First-principles data

Task: estimate the r²SCAN+U result for MoO₅P (Cc).
Answer: formation energy per atom -2.25 eV atom⁻¹

Task: estimate the DFT (r2SCAN) result for CaGd₂HfKO₈Sc (P-42₁m).
Answer: formation energy per atom -3.44 eV atom⁻¹

Task: estimate the r²SCAN+rVV10 result for ClI₂NbO (C2).
Answer: formation energy per atom -1.46 eV atom⁻¹

Task: estimate the DFT (r2SCAN) result for HfZrPd2Au2In2 (P-4m2).
Answer: formation energy per atom -0.62 eV atom⁻¹

Task: estimate the PBEsol+SOC result for CdS₂Sn (C2) (remark: doubtful: it includes the strain energy of another functional's geometry).
Answer: formation energy per atom -0.47 eV atom⁻¹

Task: estimate the r²SCAN+rVV10 result for CsGeS₃Y (P2₁/m).
Answer: formation energy per atom -1.56 eV atom⁻¹

Q: What does DFT (r2SCAN) give for Sc2AuSe (Cmcm)?
A: The formation energy per atom is -1.34 eV atom⁻¹.

Q: What does DFT (r2SCAN) give for CoSc2VN4 (Pmn21)?
A: The formation energy per atom is -1.28 eV atom⁻¹.

Task: estimate the DFT (r2SCAN) result for Eu₃O₇Sc₂ (Cmc2₁).
Answer: formation energy per atom -3.49 eV atom⁻¹

Q: What does DFT (r2SCAN) give for ErMgInS4 (Imma)?
A: The formation energy per atom is -1.60 eV atom⁻¹.

Q: What does r²SCAN+rVV10 give for BiCs₄Na₂P (P-6m2)?
A: The formation energy per atom is -0.44 eV atom⁻¹.

Task: estimate the DFT (r2SCAN) result for scandium bismuthide (ScBi) (Pm-3m).
Answer: formation energy per atom -0.47 eV atom⁻¹

Task: estimate the DFT (r2SCAN) result for CoFeTa₂ (Amm2).
Answer: formation energy per atom -0.01 eV atom⁻¹

Task: estimate the hybrid DFT (HSE06) result for AlKO₄Zn₂ (I-42m).
Answer: formation energy per atom -1.99 eV atom⁻¹

Task: estimate the DFT (r2SCAN) result for AgCrS₄Sn (Imma).
Answer: formation energy per atom -0.67 eV atom⁻¹

Task: estimate the DFT (r2SCAN) result for Mg6PdSn2 (P-62m).
Answer: formation energy per atom -0.31 eV atom⁻¹

Q: What does DFT (r2SCAN) give for Y4CAsSe2 (P2/m)?
A: The formation energy per atom is -1.67 eV atom⁻¹.

Task: estimate the DFT (r2SCAN) result for BaNi₂Rh (Pmmn).
Answer: formation energy per atom -0.05 eV atom⁻¹

Task: estimate the hybrid DFT (HSE06) result for Ga₂In₂STe₃ (R3m) (remark: doubtful: it includes the strain energy of another functional's geometry).
Answer: formation energy per atom -0.29 eV atom⁻¹

Task: estimate the r²SCAN+U result for Ruddlesden–Popper Fe₂La₂O₇Sr (I4/mmm).
Answer: formation energy per atom -2.89 eV atom⁻¹

Task: estimate the MACE-MPA-0 (machine-learned potential) result for C₂Si₂U₃ (I4/mmm).
Answer: formation energy per atom -0.27 eV atom⁻¹

Task: estimate the r²SCAN+rVV10 result for CdEu₃O (Pm-3m).
Answer: formation energy per atom -1.41 eV atom⁻¹

Q: What does SCAN give for anti-CdCl2-type Cs2O (R-3m)?
A: The formation energy per atom is -1.16 eV atom⁻¹.
Experimentally, Cs2O (R-3m) has a formation enthalpy of -346 kJ/mol (anti-CdCl2 type).

Task: estimate the DFT (r2SCAN) result for Ca₅Sn₃ (I4/mcm).
Answer: formation energy per atom -0.76 eV atom⁻¹

Q: What does r²SCAN+U give for CuNiInF6 (P-31c)?
A: The formation energy per atom is -2.19 eV atom⁻¹.

Q: What does DFT (PBEsol) give for As₂In₅P₂Sb (C2)?
A: The formation energy per atom is -0.16 eV atom⁻¹.

Q: What does DFT (r2SCAN) give for Ba₇Pt₅ (C2/m)?
A: The formation energy per atom is -0.77 eV atom⁻¹.

Task: estimate the hybrid DFT (HSE06) result for Pd₅Ta (C2/m).
Answer: formation energy per atom -0.52 eV atom⁻¹

Task: estimate the DFT (r2SCAN) result for CrPV (Ima2).
Answer: formation energy per atom -0.64 eV atom⁻¹

Q: What does DFT (r2SCAN) give for AgNi₃Zn₄ (R-3m)?
A: The formation energy per atom is -0.14 eV atom⁻¹.

Task: estimate the DFT (r2SCAN) result for Mg₂STe₄Zn₃ (R3m).
Answer: formation energy per atom -0.85 eV atom⁻¹

Task: estimate the r²SCAN+rVV10 result for Al₂N₄Sn₃ (R3m).
Answer: formation energy per atom -0.67 eV atom⁻¹